DFT results

crystal, space group, method, mean separation ⟨d⟩ between nickel and its 12 closest neighbors [Å]
Ag5Pt2Ni, "Cmmm, orthorhombic", r2SCAN, 2.799